formula & symmetry & theory & result \\
\hline
rocksalt GaP & Fm-3m & PBEsol & volume of the unit cell (8 atoms) 131.9 Å³; volume per atom 16.48 Å³ \\
Hg$_{2}$Zn$_{2}$S$_{3}$O$_{12}$ & C2/c & r²SCAN+rVV10 & volume of the unit cell (76 atoms) 1015 Å³ \\
Ga$_{3}$InAsP$_{3}$ & R3m & r2SCAN & volume of the unit cell (hexagonal axes) 533.2 Å³; number of formula units Z 3 \\
Be$_{2}$Rh$_{3}$ & I4/mmm & r2SCAN & volume of the unit cell 112.3 Å³; number of atoms in the cell 10; volume per atom 11.23 Å³ \\
CuSbS & Pnma & r2SCAN & volume of the unit cell (Z = 4) 269.8 Å³ \\
B1 PbSe & - & PBE & volume of the unit cell (Z = 4) 239.3 Å³; volume per atom 29.91 Å³ \\
IrV$_{6}$Ge & Pm-3 & SCAN & volume of the unit cell 105.3 Å³; number of atoms in the cell 8; volume per atom 13.16 Å³ \\
NiPd$_{2}$Si$_{4}$ & C2/m & r2SCAN & volume of the unit cell 207.1 Å³; number of atoms in the cell 14 \\
G-phase Ni$_{16}$Nb$_{6}$Si$_{7}$ & - & r2SCAN & volume of the unit cell (116 atoms) 1394 Å³ \\
HfScCuS$_{4}$ & P3m1 & r²SCAN+rVV10 & volume of the unit cell 138.3 Å³; number of atoms in the cell 7 \\
Al$_{3}$PSb$_{2}$ & P3m1 & PBEsol & volume of the unit cell 312.7 Å³; number of atoms in the cell 12; volume per atom 26.06 Å³ \\
FeZr$_{6}$Sb & Fm-3m & PBE & volume of the unit cell (Z = 4) 676.5 Å³; volume per atom 21.14 Å³ \\
K$_{4}$HCl$_{2}$ & R-3m & r²SCAN+rVV10 & volume of the unit cell (hexagonal axes) 704.8 Å³; number of formula units Z 3 \\
CuSnBi & R-3m & r²SCAN+SOC & volume of the unit cell (hexagonal axes, 18 atoms) 446.5 Å³; volume per atom 24.81 Å³ \\
MnTeSe4 & C2/m & r²SCAN+rVV10 & volume of the unit cell 291.1 Å³; number of atoms in the cell 12; volume per atom 24.26 Å³ \\
HgCuAgGeTe$_{4}$ & I-4 & r²SCANh & volume of the unit cell 483.4 Å³; number of atoms in the cell 16 \\
wurtzite InSb & P6$_{3}$mc & PET-OMAD-S (machine-learned potential) & volume of the unit cell (Z = 2) 138.4 Å³ \\
C$_{10}$H$_{7}$P$_{3}$ & P-1 & r²SCAN+rVV10 & volume of the unit cell (Z = 2) 492.8 Å³; volume per atom 12.32 Å³ \\
ThCo$_{2}$KN$_{2}$ & P4$_{2}$/mcm & r2SCAN & volume of the unit cell 202.9 Å³; number of formula units Z 2 \\
YNiAl4Ga2 & R-3m & PBEsol & volume of the unit cell (hexagonal axes) 438.9 Å³; number of formula units Z 3; volume per atom 18.29 Å³ \\
KBrCl$_{2}$ & P6$_{3}$/mmc & PET-MAD-S 1.6 (machine-learned potential) & volume of the unit cell (8 atoms) 320.9 Å³ \\
MgZn3S4 & Pm-3m & PBE & volume of the unit cell 135.6 Å³; number of formula units Z 1; volume per atom 16.95 Å³ \\
Be$_{3}$Ti$_{4}$Si$_{3}$ & Amm2 & r2SCAN & volume of the unit cell 260.4 Å³; number of atoms in the cell 20 \\
GaIn$_{3}$SbAs$_{3}$ & Pmm2 & TPSS & volume of the unit cell (8 atoms) 234.7 Å³ \\